Computed values

tetragonal PuOF in P4/nmm
functional: r²SCAN+U
volume of the conventional unit cell: 91.02 Å³
number of atoms in the cell: 6

rhombohedral YbBaPBr in R3m
functional: SevenNet-l3i5+D3(BJ) (machine-learned potential)
volume of the conventional unit cell (hexagonal axes): 361.8 Å³
number of formula units Z: 3

Rb2SeI6 in Fm-3m
functional: HSE06
volume of the conventional unit cell: 1546 Å³
number of atoms in the cell: 36

tetragonal CrSb2O4 in P4_2/mbc
functional: r²SCAN
volume of the conventional unit cell (Z = 4): 393.4 Å³

orthorhombic ordered Sn0.5Ge0.5Te in Pmn2_1
functional: rVV10
volume of the conventional unit cell: 256.0 Å³
number of atoms in the cell: 8
volume per atom: 31.99 Å³

monoclinic TiAl6Li3Cs5F30 in Cm
functional: r²SCAN
volume of the conventional unit cell (90 atoms): 1418 Å³

LaYFe2CGe2 in Cm
functional: r²SCAN
volume of the conventional unit cell (14 atoms): 240.7 Å³

trigonal CdLaAu2Zn2 intermetallic in P-3m1
functional: HISS
volume of the conventional unit cell: 125.6 Å³
number of formula units Z: 1
volume per atom: 20.94 Å³

trigonal FeNi3Si2 (iron nickel silicide) in P-3m1
functional: r²SCAN
volume of the conventional unit cell: 65.10 Å³
number of formula units Z: 1

trigonal MgPb2S2Se in P-3m1
functional: PET-OMAD-S (machine-learned potential)
volume of the conventional unit cell: 141.9 Å³
number of atoms in the cell: 6

NbWPd8 in P4/m
functional: MACE-MPA-0 (machine-learned potential)
volume of the conventional unit cell: 155.1 Å³
number of atoms in the cell: 10
volume per atom: 15.51 Å³

WC-type ZrTe
functional: SevenNet-0 (machine-learned potential)
volume of the conventional unit cell (2 atoms): 48.54 Å³
volume per atom: 24.27 Å³